At the r2SCAN+rVV10 level, BiAsSe3 [Pnma] shows a unit cell volume of 536.2 Å³, a number of formula units Z of 4 and a volume per atom of 26.81 Å³.

At the HSE06 hybrid DFT level, stannite ZnCu₂GeS₄ shows a volume of the conventional unit cell of 302.1 Å³ and a number of formula units Z of 2.

According to r2SCAN+rVV10, Cu3Ta14S24 [P1] has a unit-cell volume (Z = 1) of 726.9 Å³.

At the r2SCANh level, ordered Na₀.₂₅Li₀.₇₅H [Cmmm, no. 65] shows a volume of the conventional unit cell (16 atoms) of 152.5 Å³.